First-principles data

Crystal & Symmetry & System & Method & Remark & Result \\
\hline
KMgBi & P4/nmm & - & r²SCAN + SOC & The undoped crystal's own electrons and holes change the coefficient by 10 μV/K or more up to 10¹⁸ per cm³ at 600 K and up to 10¹⁹ at 900 K, and the second set's often at heavier doping and lower temperature too. Those values, of which some even have their sign reversed, hang on the gap, and on giving electrons and holes the same relaxation time. r2SCAN usually makes a gap too narrow. HSE06 gives these bands a gap of 0.46 eV & undoped thermopower at 600 K with ∇T along a -174 μV K⁻¹; undoped thermopower at 900 K with ∇T along a -127 μV K⁻¹; thermopower S (undoped, c direction, 900 K) -345 μV K⁻¹ \\
Sr2AgIrO6 & #2 & - & DFT-r2SCAN & - & elastic constant C11 127 GPa; elastic constant C12 80.8 GPa; elastic constant C13 91.8 GPa; elastic constant C22 162 GPa; elastic constant C23 81.6 GPa; elastic constant C33 167 GPa \\
TiGeO4 & #65 & - & r²SCAN+rVV10 & - & theoretical density 5.20 g/cm^3; energy above the convex hull of competing phases 13 meV atom⁻¹; cohesive energy 6.02 eV/atom \\
AgV2F12 & #2 & - & r²SCAN+rVV10 & - & minimum V–F interatomic distance 1.71 angstrom; minimum Ag–F interatomic distance 2.09 angstrom \\
Sc4AsP2 & #63 & - & DFT-r2SCAN & - & density of electronic states at εF 0.47 per eV per atom \\
Zr2TaSe6 & #12 & - & r²SCAN+rVV10 & - & ρλ along the worst axis 194 ×10⁻¹⁶ Ω m² \\
BaZn2Ga & #38 & - & DFT-r2SCAN & - & ħω_p 3.74 eV; RMS Fermi velocity 5.30 ×10⁵ m/s; ρ0 × λ 20.2 ×10⁻¹⁶ Ω m²; ωp,min 3.08 eV; maximum plasma frequency 4.09 eV; ρ × λ (best axis) 17.5 ×10⁻¹⁶ Ω m² \\
Cmmm Ta5B6(010) on Pm-3m NdHg(110) & - & - & r²SCAN+rVV10 & - & minimum interfacial distance 2.44 angstrom \\
Ba2Pt3CuSn4 & #115 & - & DFT-r2SCAN & - & density of electronic states at εF 0.47 per eV per atom \\
La2Ru2Sn2N & #12 & - & DFT-r2SCAN & - & volume-normalised absorption cross-section of a small spherical particle in water over 400–700 nm 14 μm²/μm³; volume-normalised absorption cross-section of a small spherical particle in water over 700–1350 nm 6.4 μm²/μm³ \\
CrFeP & #62 & - & DFT-r2SCAN & - & mean phonon frequency 294 cm-1; equivalent Debye temperature for the first phonon frequency moment 563 K; largest frequency gap in the phonon band structure 16 cm-1; ZPVE 54.6 meV atom⁻¹; specific heat at constant volume at 298 K 0.452 J/g·K \\
LaPd3Si & #74 & - & DFT-r2SCAN & - & ρλ along the worst axis 27.3 ×10⁻¹⁶ Ω m² \\
BaYCu10 & #47 & - & DFT-r2SCAN & - & color coordinate L* 80; CIELAB a* (+ red, − green) 4; b* value 5; C* (CIELAB color) 7 \\
Na8GeAs4 & #227 & germanium-on-arsenic antisite defect, in the growth environment that most promotes this defect & r²SCAN with HSE06 band edges & further charges may be stable & energy of formation for net charge +2 with the electron chemical potential at the VBM 0.65 eV; energy of formation for net charge 0 with the electron chemical potential at the VBM 0.87 eV; energy of formation for net charge -1 with the electron chemical potential at the VBM 2.07 eV \\
InAl3P4 & #215 & interstitial hydrogen, in the growth environment that most promotes this defect & r²SCAN with HSE06 band edges & - & formation energy for EF in the middle of the band gap 1.97 eV \\
Sr2Zn4In3Ga & #115 & - & DFT-r2SCAN & - & average Bader charge of Sr 1.38 e; average Bader charge of Zn -0.32 e; average Bader charge of In -0.38 e; average Bader charge of Ga -0.35 e \\